Calculated properties

Q: What does r2SCAN give for Zr6Ni16Ge7 (space group Fm-3m)?
A: The unit-cell volume is 1549 Å³ and the number of atoms in the cell is 116.

Q: What does r2SCAN give for M-Nb$_{2}$O$_{5}$?
A: The unit-cell volume is 1592 Å³ and the number of formula units Z is 16.

Q: What does r2SCAN give for Ti$_{3}$TaIn$_{2}$ (space group P4/mmm, No. 123)?
A: The unit-cell volume (Z = 1) is 111.7 Å³.

Q: What does PBEsol give for hexagonal VSi$_{2}$?
A: The unit-cell volume is 112.9 Å³ and the number of atoms in the cell is 9.

Q: What does PBEsol give for cubic AuLi2Te (space group Fm-3m)?
A: The unit-cell volume (16 atoms) is 282.2 Å³.

Task: estimate the r2SCAN result for TiV4W (space group C2/m).
Answer: unit-cell volume (12 atoms) 175.9 Å³

Task: estimate the LDA result for MoWO$_{5}$ (space group Amm2, No. 38).
Answer: unit-cell volume 180.2 Å³ and number of atoms in the cell 14

Task: estimate the r2SCAN result for LaNi4Ge2 (space group R-3m).
Answer: unit-cell volume (hexagonal axes, Z = 3) 323.4 Å³